{"compound": "gamma-nickel", "method": "DFT (PBE)", "unit cell volume (4 atoms) [Å³]": 43.61, "volume per atom [Å³]": 10.90}
{"compound": "CdP2", "space_group": "R3m", "method": "optPBE-vdW", "cell volume (hexagonal axes) [Å³]": 211.1, "number of formula units Z": 3}
{"compound": "rhombohedral Al2Nb5C3", "space_group": "R-3m", "method": "r2SCAN meta-GGA", "cell volume (hexagonal axes, Z = 3) [Å³]": 416.4, "volume per atom [Å³]": 13.88}
{"compound": "SrAg2Ga", "space_group": "R-3m", "method": "PET-OMAD-S (machine-learned potential)", "conventional cell volume (hexagonal axes, Z = 3) [Å³]": 282.0}
{"compound": "rhombohedral sodium hexafluorophosphate", "space_group": "R-3", "method": "DFT (PBEsol)", "remark": "doubtful", "conventional cell volume (hexagonal axes, 24 atoms) [Å³]": 316.6}
{"compound": "monoclinic IrCoAg2Te4", "space_group": "P2/m", "method": "DFT (PBEsol)", "conventional cell volume (Z = 1) [Å³]": 204.4}
{"compound": "hexagonal titanium monosulfide", "space_group": "P-6m2", "method": "AM05", "cell volume [Å³]": 28.78, "number of atoms in the cell": 2, "volume per atom [Å³]": 14.39}
{"compound": "rhombohedral Zn3Sn2O5", "space_group": "R3m", "method": "HSE06 hybrid DFT", "unit cell volume (hexagonal axes) [Å³]": 447.3, "number of formula units Z": 3, "volume per atom [Å³]": 14.91}
{"compound": "monoclinic ZrCu2TeSe2", "space_group": "C2/m", "method": "r2SCAN meta-GGA", "unit cell volume [Å³]": 534.0, "number of atoms in the cell": 24}
{"compound": "orthorhombic ordered Sr0.5Ca2.5Sn5", "space_group": "Amm2", "method": "SevenNet-0 (machine-learned potential)", "cell volume (32 atoms) [Å³]": 935.3, "volume per atom [Å³]": 29.23}
{"compound": "phenacite-type lithium tungstate", "method": "r2SCAN meta-GGA", "cell volume (hexagonal axes, Z = 18) [Å³]": 1700}
{"compound": "rhombohedral BiNaTeSe", "space_group": "R-3m", "method": "r2SCAN+rVV10", "unit cell volume (hexagonal axes, Z = 6) [Å³]": 700.6}
{"compound": "monoclinic In4Ag3Sb", "space_group": "Pm", "method": "PET-MAD-S 1.6 (machine-learned potential)", "unit-cell volume [Å³]": 190.0, "number of formula units Z": 1, "volume per atom [Å³]": 23.75}
{"compound": "orthorhombic Ir3ZrMg2", "space_group": "Cmmm", "method": "BEEF-vdW", "unit cell volume (Z = 4) [Å³]": 389.9, "volume per atom [Å³]": 16.25}
{"compound": "Sc4Rh2Zn", "space_group": "R-3m", "method": "r2SCAN meta-GGA", "unit cell volume (hexagonal axes) [Å³]": 399.4, "number of atoms in the cell": 21, "volume per atom [Å³]": 19.02}
{"compound": "orthorhombic Pd2Nb", "space_group": "Immm", "method": "DFT (PBEsol)", "unit cell volume [Å³]": 91.51, "number of atoms in the cell": 6}